Sr3CaIr2O9 (#14); DFT (r2SCAN); energy above the ground-state hull: 6 meV atom⁻¹; cohesive energy (E_coh): 5.34 eV per atom; electronic DOS g(EF): 0.18 per eV per atom; bare Sommerfeld coefficient: 6.6 mJ/(mol K²); crystal density: 6.98 g/cc; formation enthalpy with spin-orbit coupling: -2.203 eV per atom